## CsFe₂P₆O₁₈ (space group C2/m)
r2SCAN+U results
energy above the hull (EAH): 0.0 meV atom⁻¹
D(E_F): 0.41 per eV per atom
Sommerfeld constant without mass enhancement: 26.5 mJ/(mol K²)
calculated density: 3.03 g/cm^3

## Zr₅Ga₂Bi (space group I4/mcm)
r2SCAN results
energy above the hull (EAH): 24 meV atom⁻¹
cohesion energy: 5.11 eV per atom
D(E_F): 0.91 per eV per atom
Sommerfeld constant without mass enhancement: 17.20 mJ/(mol K²)
calculated density: 7.85 g/cm^3
ΔH_f (incl. SOC): -0.546 eV per atom

## CaPd₂Au₃ (space group P6/mmm)
r2SCAN results
energy above the hull (EAH): 5 meV atom⁻¹
cohesion energy: 3.92 eV per atom
D(E_F): 0.26 per eV per atom
Sommerfeld constant without mass enhancement: 3.60 mJ/(mol K²)
calculated density: 11.95 g/cm^3
ΔH_f (incl. SOC): -0.509 eV per atom

## Tl3PbPu2Te6 (space group C2/m)
r2SCAN+rVV10 results
energy above the hull (EAH): 11 meV atom⁻¹
cohesion energy: 3.53 eV per atom
D(E_F): 0.35 per eV per atom
Sommerfeld constant without mass enhancement: 9.8 mJ/(mol K²)
calculated density: 8.15 g/cm^3
ΔH_f (incl. SOC): -0.770 eV per atom

## TiCrFe (space group Amm2)
r2SCAN results
energy above the hull (EAH): 154 meV atom⁻¹
cohesion energy: 4.28 eV per atom
D(E_F): 0.74 per eV per atom
Sommerfeld constant without mass enhancement: 5.25 mJ/(mol K²)
calculated density: 6.56 g/cm^3

## Sc₃IrGa₃Si₂ (space group P6̄2m)
r2SCAN results
energy above the hull (EAH): 9 meV atom⁻¹
cohesion energy: 4.95 eV per atom
D(E_F): 0.24 per eV per atom
Sommerfeld constant without mass enhancement: 5.04 mJ/(mol K²)
calculated density: 6.47 g/cm^3
ΔH_f (incl. SOC): -0.827 eV per atom

## TaMnP (space group Pnma)
r2SCAN results
energy above the hull (EAH): 0.0 meV atom⁻¹
cohesion energy: 5.64 eV per atom
D(E_F): 0.49 per eV per atom
Sommerfeld constant without mass enhancement: 3.45 mJ/(mol K²)
calculated density: 11.16 g/cm^3
ΔH_f (incl. SOC): -0.778 eV per atom

## La₂Pd₄AuGa₃ (space group P4̄m2)
r2SCAN results
energy above the hull (EAH): 43 meV atom⁻¹
cohesion energy: 4.43 eV per atom
D(E_F): 0.59 per eV per atom
Sommerfeld constant without mass enhancement: 13.8 mJ/(mol K²)
calculated density: 9.26 g/cm^3
ΔH_f (incl. SOC): -0.814 eV per atom

## La₃RuAl₃Sn₂ (space group P6̄2m)
r2SCAN results
energy above the hull (EAH): 113 meV atom⁻¹
cohesion energy: 4.63 eV per atom
D(E_F): 0.44 per eV per atom
Sommerfeld constant without mass enhancement: 9.27 mJ/(mol K²)
calculated density: 6.21 g/cm^3
ΔH_f (incl. SOC): -0.700 eV per atom

## La₆As₅Te (space group C2/m)
r2SCAN+rVV10 results
energy above the hull (EAH): 0.0 meV atom⁻¹
cohesion energy: 5.47 eV per atom
D(E_F): 0.21 per eV per atom
Sommerfeld constant without mass enhancement: 6.0 mJ/(mol K²)
calculated density: 6.14 g/cm^3
ΔH_f (incl. SOC): -1.872 eV per atom

## Mn2Rh3Zn (space group Cmmm)
r2SCAN results
energy above the hull (EAH): 5 meV atom⁻¹
cohesion energy: 4.48 eV per atom
D(E_F): 0.61 per eV per atom
Sommerfeld constant without mass enhancement: 8.64 mJ/(mol K²)
calculated density: 9.78 g/cm^3

## Ca₂Pd₄AuSb₃ (space group P4̄m2)
r2SCAN results
energy above the hull (EAH): 49 meV atom⁻¹
cohesion energy: 3.88 eV per atom
D(E_F): 0.50 per eV per atom
Sommerfeld constant without mass enhancement: 11.7 mJ/(mol K²)
calculated density: 8.14 g/cm^3
ΔH_f (incl. SOC): -0.711 eV per atom

## La₂CoAu (space group Amm2)
r2SCAN results
energy above the hull (EAH): 151 meV atom⁻¹
cohesion energy: 4.34 eV per atom
D(E_F): 0.63 per eV per atom
Sommerfeld constant without mass enhancement: 5.96 mJ/(mol K²)
calculated density: 8.89 g/cm^3
ΔH_f (incl. SOC): -0.348 eV per atom

## MgPtCuGa (space group F4̄3m)
r2SCAN results
energy above the hull (EAH): 90 meV atom⁻¹
cohesion energy: 4.03 eV per atom
D(E_F): 0.28 per eV per atom
Sommerfeld constant without mass enhancement: 2.68 mJ/(mol K²)
calculated density: 10.12 g/cm^3
ΔH_f (incl. SOC): -0.479 eV per atom

## Ir₂ZnIn (space group P4/mmm)
r2SCAN results
energy above the hull (EAH): 51 meV atom⁻¹
cohesion energy: 4.72 eV per atom
D(E_F): 0.24 per eV per atom
Sommerfeld constant without mass enhancement: 2.32 mJ/(mol K²)
calculated density: 15.52 g/cm^3
ΔH_f (incl. SOC): -0.160 eV per atom

## WRh₄Zn₃ (space group P4/mmm)
r2SCAN results
energy above the hull (EAH): 14 meV atom⁻¹
cohesion energy: 4.68 eV per atom
D(E_F): 0.28 per eV per atom
Sommerfeld constant without mass enhancement: 5.28 mJ/(mol K²)
calculated density: 11.98 g/cm^3
ΔH_f (incl. SOC): -0.410 eV per atom

## ordered Mg₁.₅Zn₀.₅Au (space group P4/mmm)
r2SCAN results
energy above the hull (EAH): 36 meV atom⁻¹
cohesion energy: 2.68 eV per atom
D(E_F): 0.27 per eV per atom
Sommerfeld constant without mass enhancement: 1.95 mJ/(mol K²)
calculated density: 8.44 g/cm^3
ΔH_f (incl. SOC): -0.447 eV per atom

## anti-Th3P4-type Nd₄Bi₃
r2SCAN+rVV10 results
energy above the hull (EAH): 26 meV atom⁻¹
D(E_F): 0.80 per eV per atom
Sommerfeld constant without mass enhancement: 13.16 mJ/(mol K²)
calculated density: 8.93 g/cm^3
non-4f contribution to the total magnetic moment: 2.42 μB per formula unit
ΔH_f (incl. SOC): -1.024 eV per atom

## Nb4Mn3Ru (space group Pmmm)
r2SCAN results
energy above the hull (EAH): 84 meV atom⁻¹
cohesion energy: 5.27 eV per atom
D(E_F): 0.36 per eV per atom
Sommerfeld constant without mass enhancement: 6.72 mJ/(mol K²)
calculated density: 9.05 g/cm^3

## Y₃NiIn₃Sn₂ (space group P6̄2m)
r2SCAN results
energy above the hull (EAH): 20 meV atom⁻¹
cohesion energy: 4.05 eV per atom
D(E_F): 0.46 per eV per atom
Sommerfeld constant without mass enhancement: 9.63 mJ/(mol K²)
calculated density: 7.03 g/cm^3
ΔH_f (incl. SOC): -0.644 eV per atom

## La4Ni3Al16 (space group P4/mmm)
r2SCAN results
energy above the hull (EAH): 114 meV atom⁻¹
cohesion energy: 4.22 eV per atom
D(E_F): 0.26 per eV per atom
Sommerfeld constant without mass enhancement: 14.3 mJ/(mol K²)
calculated density: 4.42 g/cm^3

## Ti₄MoBi₂ (space group I4/mcm)
r2SCAN results
energy above the hull (EAH): 74 meV atom⁻¹
cohesion energy: 4.29 eV per atom
D(E_F): 0.64 per eV per atom
Sommerfeld constant without mass enhancement: 10.57 mJ/(mol K²)
calculated density: 8.01 g/cm^3
ΔH_f (incl. SOC): -0.133 eV per atom

## Bi₂CuSnSe₅ (space group Cmc2₁)
r2SCAN+rVV10 results
energy above the hull (EAH): 62 meV atom⁻¹
cohesion energy: 3.26 eV per atom
D(E_F): 0.28 per eV per atom
Sommerfeld constant without mass enhancement: 5.94 mJ/(mol K²)
calculated density: 7.13 g/cm^3
ΔH_f (incl. SOC): -0.304 eV per atom

## SrLaTe2 (space group P-3m1)
r2SCAN+rVV10 results
energy above the hull (EAH): 12 meV atom⁻¹
cohesion energy: 4.72 eV per atom
D(E_F): 0.39 per eV per atom
Sommerfeld constant without mass enhancement: 3.68 mJ/(mol K²)
calculated density: 5.68 g/cm^3
ΔH_f (incl. SOC): -1.922 eV per atom